First-principles data

Sc2S3 (space group R-3) / DFT (r2SCAN) / rms displacement of Sc along c at 298 K: 0.090 Å / rms displacement of Sc perpendicular to c at 298 K: 0.086 Å / rms displacement of S along c at 298 K: 0.090 Å / rms displacement of S perpendicular to c at 298 K: 0.085 Å